First-principles data

- RuIr₃Sn₄ (space group No. 146): PET-OMat-S (machine-learned potential) unit-cell volume (hexagonal axes, 24 atoms) 427.0 Å³
- Sc₂PBi (space group No. 194): vdW-DF3-opt1 unit-cell volume 174.7 Å³, number of formula units Z 2, volume per atom 21.83 Å³
- K₂TaNbO₆ (space group No. 107): PBEsol unit-cell volume (20 atoms) 254.4 Å³, volume per atom 12.72 Å³
- Y₆C₃Se₂S (space group No. 12): HSE06 unit-cell volume (24 atoms) 472.1 Å³
- BaCrMoO6 (space group Cm): MACE-MPA-0 (machine-learned potential) (remark: doubtful: it relaxed to a cell whose proportions differ from the given one's by over 8%) unit-cell volume (18 atoms) 358.4 Å³
- InGe2 (space group C2/m): r²SCAN unit-cell volume 127.9 Å³, number of formula units Z 2, volume per atom 21.32 Å³
- Al₆P₅As (space group No. 115): PBEsol unit-cell volume 249.9 Å³, number of atoms in the cell 12
- NbCr₃Al₂C₂ (space group No. 156): MS-PBEl unit-cell volume 95.18 Å³, number of formula units Z 1, volume per atom 11.90 Å³
- CdSnTe2 (space group R-3m): PET-OMAD-S (machine-learned potential) unit-cell volume (hexagonal axes) 691.3 Å³, number of atoms in the cell 24, volume per atom 28.80 Å³
- CsIr₂Bi₂ (space group No. 139): r²SCAN unit-cell volume 292.9 Å³, number of formula units Z 2
- V₂Fe (space group No. 139): SevenNet-0 (machine-learned potential) unit-cell volume 71.93 Å³, number of atoms in the cell 6, volume per atom 11.99 Å³
- rock-salt potassium bromide: PBEsol unit-cell volume (Z = 4) 280.6 Å³, volume per atom 35.07 Å³
- Cu₂HfSe₃ (space group No. 12): MACE-MPA-0 (machine-learned potential) unit-cell volume 517.2 Å³, number of formula units Z 4
- LaScCo₂GeSi (space group No. 44): r2SCAN+rVV10 unit-cell volume 435.0 Å³, number of atoms in the cell 24
- ScGaAl₂As₄ (space group No. 139): GFN1-xTB (tight binding) unit-cell volume 243.2 Å³, number of formula units Z 2, volume per atom 15.20 Å³
- MgZr3Fe8 (space group P-4m2): r²SCAN unit-cell volume (Z = 1) 175.0 Å³